Calculated properties

- AuAgPt2 (#12): DFT (r2SCAN) real relative permittivity (n² − k²) at 633 nm -11, ε2 at 633 nm 15
- Co2AuZn3 (Cmmm): DFT (r2SCAN) real relative permittivity (n² − k²) at 633 nm 1.2, ε2 at 633 nm 19